DFT results

crystal & space group & method & result & experiment \\
\hline
Mg4Ni2SiO8 & I4/mmm & HSE06 & calculated least direct gap 5.17 eV; density 4.33 g/cm³ & - \\
CaFe2S4 & #125 & r2SCAN & calculated least direct gap 1.50 eV & - \\
SrCaMn4N4 & P-3m1 & r2SCAN+rVV10 & calculated least direct gap 0.39 eV & - \\
LiLuMo2O8 & #12 & r2SCANh & calculated least direct gap 5.26 eV; density 4.82 g/cm³ & LiLuMo2O8 (scheelite-type, I41/a): band gap = 3.58 eV \\
CsAs & #14 & HSE06 & calculated least direct gap 1.24 eV & - \\
Bi2O3 & Pnma & r2SCAN+rVV10 & calculated least direct gap 2.32 eV & Bi2O3 (β, tetragonal, P-421c): band gap = 2.58 eV \\
double perovskite Cs2NaScCl6 & - & HSE06 & calculated least direct gap 5.55 eV & - \\
Rb2K2ZnSb2 & #166 & r2SCAN+rVV10 & calculated least direct gap 1.35 eV & - \\
NaB2CN & #57 & HSE06 & calculated least direct gap 2.22 eV & - \\
Na3TeF & #221 & r2SCAN & calculated least direct gap 3.28 eV & - \\
CsVI3 & #194 & PBE+U & calculated least direct gap 2.79 eV & - \\
Cs2GaH4I & #125 & HSE06 & calculated least direct gap 5.33 eV & - \\